* La₃Al₂ (#127): r²SCAN color coordinate L* 80, color coordinate a* 1, b* value 0.00, CIELAB chroma C* 1
* Al₅P₃As₂ (#5): DFT-LDA reciprocal of the direction-averaged inverse hole effective mass 0.305 m0
* TlSnF7 (P21/c): r²SCAN elastic stiffness C44 50.0 GPa, elastic stiffness C55 43.5 GPa, elastic stiffness C66 35.3 GPa, elastic stiffness C15 10.9 GPa, elastic stiffness C25 -19.1 GPa, elastic stiffness C35 -6.2 GPa
* Ni3GaB (P63/mmc): r²SCAN Re εr at 633 nm wavelength -1.5, imaginary part of the relative permittivity at 633 nm 12
* CaTa₂F₁₂ (#148): r2SCAN+rVV10 barrier height for layer gliding 1.44 meV Å⁻², interlayer sliding barrier (at the harder gap if there are two) 1.44 meV Å⁻²
* MnSO₃ (manganese(II) sulfite) (#148): r2SCAN+U vibrational Helmholtz energy A_vib at 50 K 75 meV atom⁻¹, vibrational Helmholtz energy A_vib at 100 K 73 meV atom⁻¹, vibrational Helmholtz energy A_vib at 200 K 63 meV atom⁻¹, vibrational Helmholtz energy A_vib at 298 K 46 meV atom⁻¹, vibrational Helmholtz energy A_vib at 600 K -40 meV atom⁻¹, vibrational Helmholtz energy A_vib at 1000 K -208 meV atom⁻¹
* MnGeO₄ (#65): HSE largest unsigned sphere-projected magnetic moment among manganese sites 2.60 μB
* AgCuZnSnSe₄ (#82), Sr dopant on an Ag site, defect formation energy minimized over growth conditions: r2SCAN+rVV10 with HSE06 band edges formation energy (charge +1, Fermi level at VBM) 1.24 eV, formation energy (charge 0, Fermi level at VBM) 2.02 eV, formation energy (charge -1, Fermi level at VBM) 3.44 eV